DFT results

Within r2SCAN+rVV10, Sn2V6O (Fm-3m, No. 225) is found to have a conventional cell volume of 495.1 Å³, a number of formula units Z of 4 and a volume per atom of 13.75 Å³.

Within r2SCAN meta-GGA, Au6PdMg5 (Immm, No. 71) is found to have a unit-cell volume (Z = 2) of 410.9 Å³ and a volume per atom of 17.12 Å³.

Ir3Ga (P63/mmc) was studied in PET-OMat-S (machine-learned potential), where its cell volume (Z = 2) equals 117.0 Å³ and its volume per atom equals 14.63 Å³.

Ge2SbBiTe5 (P3m1, No. 156) was studied in rVV10, where its unit-cell volume (Z = 2) equals 584.0 Å³.

MoNi3 (P63/mmc) was studied in MACE-MPA-0 (machine-learned potential), where its unit cell volume (Z = 2) equals 96.14 Å³.

Cu8GeSi3O16 (C222) was studied in r2SCAN+U, where its unit cell volume equals 577.9 Å³, its number of atoms in the cell equals 56 and its volume per atom equals 10.32 Å³.

Within HSE03, CoPd5C2 (C2) is found to have a cell volume V of 198.4 Å³, a number of formula units Z of 2 and a volume per atom of 12.40 Å³.

Fe2Li5N4 (C2, No. 5) was studied in r2SCAN+rVV10, where its unit cell volume equals 204.8 Å³ and its number of atoms in the cell equals 22.

Within r2SCAN meta-GGA, Sr3NaGeSe3 (I-43m, No. 217) is found to have a cell volume (64 atoms) of 1911 Å³.

Ge3Pb2C3 (P3m1) was studied in PET-OMat-S (machine-learned potential), where its unit cell volume equals 140.8 Å³ and its number of formula units Z equals 1.

low quartz (SiO2) was studied in r2SCAN meta-GGA, where its cell volume (Z = 3) equals 114.0 Å³ and its volume per atom equals 12.67 Å³.

Within r2SCAN+rVV10, C13H14O5 (P21, No. 4) is found to have a conventional cell volume of 604.2 Å³, a number of atoms in the cell of 64 and a volume per atom of 9.440 Å³.